compound & space group & functional & result \\
\hline
triclinic HfZrO4(101) [baddeleyite (-101)]/trigonal CaMg2N2(10-11) interface & - & r2SCAN+rVV10 with HSE06 band edges & hole barrier from the film into the substrate -2.82 eV; electron barrier from the substrate into the film -0.76 eV \\
cubic ordered W0.375Mo0.625 & Im-3m & r2SCAN meta-GGA & atomic volume 16 Å^3/atom \\